Computed values

r2SCAN run on NaKIn2O2 (Cm) finished: unit cell volume (12 atoms) = 250.4 Å³, volume per atom = 20.87 Å³
r²SCAN+U run on Ra2WMoO6 (#139) finished: unit cell volume = 285.4 Å³, number of atoms in the cell = 20
r2SCAN run on Ca3AgRuO6 (#5) finished: unit cell volume (22 atoms) = 306.2 Å³
r2SCAN run on Cd3Sn3Se2Te4 (C2/m) finished: unit cell volume (24 atoms) = 686.5 Å³
r2SCAN run on LiGe6 (#63) finished: unit cell volume (28 atoms) = 611.7 Å³
r²SCAN+U run on GaTiO3 (#11) finished: unit cell volume (Z = 4) = 303.4 Å³
r2SCAN run on Ca4Ir3 (#220) finished: unit cell volume = 636.4 Å³, number of formula units Z = 4
PBEsol run on GeSb2S4 (#119) finished: unit cell volume (Z = 2) = 314.3 Å³